Computed values

MgCu2Ag (Pmmn, #59) by DFT (r2SCAN) -> ε″ (interband, 0.5 eV) 46, ε″ (interband, 0.75 eV) 32, ε″ (interband, 1 eV) 35, ε″ (interband, 1.25 eV) 22, ε″ (interband, 1.5 eV) 14, ε″ (interband, 2 eV) 4.5
Y4RuIn3 (P4/mmm) by DFT (r2SCAN) -> electron occupation of the 4d subshell per yttrium atom 2.1, centre of gravity of the occupied Y 4d states with respect to the Fermi energy -1.95 eV, electron occupation of the 4d subshell per ruthenium atom 7.4, centre of gravity of the occupied Ru 4d states with respect to the Fermi energy -1.90 eV, electron occupation of the 5s subshell per indium atom 1.2, centre of gravity of the occupied In 5s states with respect to the Fermi energy -5.82 eV
Rb3Np2VS6 (C2/m) by r2SCAN+rVV10 -> magnetization 0.37 T
tetragonal ZnGa2Te4(100)/tetragonal BaHCl(001) by r2SCAN+rVV10 -> work of separation per unit area 0.17 J m⁻², minimum distance across the interface d_min 3.38 angstrom, interfacial dipole -0.11 eV
Y11Pt4Zn9 (Cmmm) by DFT (r2SCAN) -> electron occupation of the 4d subshell per yttrium atom 2.4, centre of gravity of the occupied Y 4d states with respect to the Fermi energy -2.12 eV, electron occupation of the 5d subshell per platinum atom 9.0, centre of gravity of the occupied Pt 5d states with respect to the Fermi energy -3.71 eV, electron occupation of the 3d subshell per zinc atom 9.9, centre of gravity of the occupied Zn 3d states with respect to the Fermi energy -7.20 eV
Ca4AlSn3 (Pmm2, #25) by DFT (r2SCAN) -> reflectance at a wavelength of 450 nm 45 %, reflectance at a wavelength of 550 nm 46 %, reflectance at a wavelength of 633 nm 41 %, reflectance at a wavelength of 650 nm 41 %
iron cobaltite (Imma, #74) by r2SCAN+U shifted to the HSE06 gap -> long-wavelength refractive index 2.29, high-frequency dielectric constant 5.24, real part of the complex refractive index at 589 nm 2.41, birefringence Δn at long wavelengths 0.016, 589 nm birefringence 0.020, direct optical absorption onset E_onset at 1 μm⁻¹ 3.18 eV
SrCuIn (C2/m, #12) by DFT (r2SCAN) -> V_zz(Sr) 1.97 ×10²¹ V/m², EFG asymmetry parameter η at the Sr site 0.13, absolute value of eQV_zz/h at the strontium nucleus 14.5 MHz, highest-frequency Sr NQR line 2.41 MHz, V_zz(Cu) -3.21 ×10²¹ V/m², EFG asymmetry parameter η at the Cu site 0.98
Mg6AgSn (P4/mmm, #123) by DFT (r2SCAN) -> DOS at the Fermi level (SOC included) 0.34 per eV per atom
hexagonal Hf(10-10)/hexagonal Zr(10-10), fit 4 by r2SCAN+rVV10 -> work of separation per unit area 4.30 J m⁻², minimum distance across the interface d_min 3.17 angstrom, work function difference (Hf minus Zr) 0.238 eV
MgIr2Al2 (P4/mbm, #127) by DFT (r2SCAN) -> Ir 5d PDOS at E_F (states/eV/Ir atom) 0.29, Al 3p PDOS at E_F (states/eV/Al atom) 0.18
SrSnS3 (Pnma, #62) by DFT (r2SCAN) -> energy above the hull (EAH) 4 meV per atom, cohesion energy 4.08 eV atom⁻¹, mass density 4.37 g/cm3, spin-orbit-corrected formation energy per atom -1.292 eV atom⁻¹